DFT results

Crystal  Space group  System  Theory  Emission bandwidth at 300 K for electron capture by a center of charge -1 [eV]
Zn2SeS  P3m1  Zn vacancy, site 1a at 0 0 0  r2SCAN with HSE06 band edges  0.36